First-principles data

Compound	Symmetry	Method	Result
orthorhombic C₇H₁₀S₂	Fdd2, no. 43	r2SCAN+rVV10 shifted to the HSE06 gap	static refractive index n(0) 1.75; optical permittivity ε_opt 3.05; optical constant n at 589 nm 1.77; zero-frequency electronic birefringence Δn(0) 0.058; refractive-index anisotropy at 589 nm 0.061; Abbe number 48
Mo2SeS3	P3m1	r2SCAN+rVV10 shifted to the HSE06 gap	static refractive index n(0) 3.52; optical permittivity ε_opt 12.4; optical constant n at 589 nm 4.59; zero-frequency electronic birefringence Δn(0) 0.794; refractive-index anisotropy at 589 nm 1.874; absorption threshold for vertical transitions at α = 1 μm⁻¹ 1.98 eV
orthorhombic Cs₃BO₃	Pbam, no. 55	r2SCAN shifted to the HSE06 gap	static refractive index n(0) 1.72; optical permittivity ε_opt 2.97; optical constant n at 589 nm 1.75; zero-frequency electronic birefringence Δn(0) 0.011; refractive-index anisotropy at 589 nm 0.013; Abbe number 37
monoclinic NaBa₂NpO₆	C2/m, no. 12	r2SCAN shifted to the HSE06 gap	static refractive index n(0) 1.98; optical permittivity ε_opt 3.94; optical constant n at 589 nm 2.04; zero-frequency electronic birefringence Δn(0) 0.021; refractive-index anisotropy at 589 nm 0.022; Abbe number 24
monoclinic CsLiCrO₄	P2₁/c, no. 14	r2SCAN shifted to the HSE06 gap	static refractive index n(0) 1.83; optical permittivity ε_opt 3.36; optical constant n at 589 nm 1.89; zero-frequency electronic birefringence Δn(0) 0.014; refractive-index anisotropy at 589 nm 0.017; Abbe number 20
triclinic C₃₂H₂₂As₂N₄O₂	P-1, no. 2	r2SCAN+rVV10 shifted to the HSE06 gap	static refractive index n(0) 1.85; optical permittivity ε_opt 3.43; optical constant n at 589 nm 1.91; zero-frequency electronic birefringence Δn(0) 0.334; refractive-index anisotropy at 589 nm 0.378; Abbe number 21
orthorhombic CsBaVO₄	Pnma, no. 62	r2SCAN shifted to the HSE06 gap	static refractive index n(0) 1.88; optical permittivity ε_opt 3.52; optical constant n at 589 nm 1.91; zero-frequency electronic birefringence Δn(0) 0.005; refractive-index anisotropy at 589 nm 0.004; Abbe number 36
monoclinic AgSnO(AsO₄)	C2/c, no. 15	r2SCAN shifted to the HSE06 gap	static refractive index n(0) 1.89; optical permittivity ε_opt 3.58; optical constant n at 589 nm 1.93; zero-frequency electronic birefringence Δn(0) 0.024; refractive-index anisotropy at 589 nm 0.021; absorption threshold for vertical transitions at α = 1 μm⁻¹ 3.14 eV
orthorhombic La₃GaTe₆	Cmc2₁, no. 36	r2SCAN+rVV10 shifted to the HSE06 gap	static refractive index n(0) 2.90; optical permittivity ε_opt 8.40; optical constant n at 589 nm 3.47; zero-frequency electronic birefringence Δn(0) 0.076; refractive-index anisotropy at 589 nm 0.263; absorption threshold for vertical transitions at α = 1 μm⁻¹ 1.73 eV
tetragonal Rb₂MoIBr₅	I4mm, no. 107	r2SCAN+U+rVV10 shifted to the HSE06 gap	static refractive index n(0) 2.07; optical permittivity ε_opt 4.30; optical constant n at 589 nm 2.50; zero-frequency electronic birefringence Δn(0) 0.112; refractive-index anisotropy at 589 nm 0.602; absorption threshold for vertical transitions at α = 1 μm⁻¹ 1.81 eV
Sr3Ce2HfP6	C2/m	r2SCAN+rVV10 shifted to the HSE06 gap	static refractive index n(0) 3.61; optical permittivity ε_opt 13.0; optical constant n at 589 nm 3.61; zero-frequency electronic birefringence Δn(0) 0.450; refractive-index anisotropy at 589 nm 0.779; absorption threshold for vertical transitions at α = 1 μm⁻¹ 1.36 eV
Rb3Na3CrBr8	C2/m	r2SCAN+U+rVV10 shifted to the HSE06 gap	static refractive index n(0) 1.64; optical permittivity ε_opt 2.67; optical constant n at 589 nm 1.66; zero-frequency electronic birefringence Δn(0) 0.025; refractive-index anisotropy at 589 nm 0.026; Abbe number 35